Simulation summary

Ta2Ir (I4/mmm); optPBE-vdW; lowest optical phonon at the zone centre (negative if imaginary) 105.6 cm⁻¹
InGaAl2Sb4 (Cm); MACE-MPA-0 (machine-learned potential); shear modulus (Hill average) 22.85 GPa; Young's modulus (Hill average) 59.15 GPa; Poisson's ratio (Hill average) 0.294; Vickers hardness (empirical estimate) 3.450 GPa; longitudinal speed of sound in a polycrystal 4.038 km/s; transverse speed of sound in a polycrystal 2.179 km/s
ordered MoAs0.5P1.5 (Cm); r2SCAN; resistivity times mean free path along worst axis 90.5 ×10⁻¹⁶ Ω m²
Cs2MnBr2Cl4 (I4/mmm); r2SCAN+U+rVV10; volume 29.9 Å³/atom
low quartz (SiO2); time-dependent r2SCAN; main peak of electron energy loss by TDDFT 24.0 eV
LiTaO2 (P6_3/mmc), interstitial H atom, in the growth environment that most promotes this defect; r2SCAN with HSE06 band edges (remark: further charges may be stable); formation energy with Fermi level in mid gap 2.78 eV
SnHCl3 (P2_1/c); r2SCAN+rVV10; formation energy -0.95 eV/atom
CaMg4Au (Pmma); r2SCAN; resistivity times mean free path along worst axis 30.8 ×10⁻¹⁶ Ω m²
ZnPSe2S (P-1); LDA (remark: doubtful: it includes the strain energy of another functional's geometry); formation energy -0.34 eV/atom
Sc3AgAl3Sn2 (P-62m); r2SCAN; colour CIELAB (L*) 78; colour CIELAB (a*) 3; colour CIELAB (b*) 3; colour CIELAB (C*) 4
Ag2InAlSe4 (I-4), (101) surface, ending in Se over Al, Se and In, from the bulk band edges; HSE06; surface electron affinity 4.68 eV
LaTa3O9 (C2/m), W dopant on a Ta site, on the 4i (0.25, 0, 0.73) site; r2SCAN with HSE06 band edges (remark: further charges may be stable); unpaired electrons (charge +1) 0.00; unpaired electrons (charge 0) 1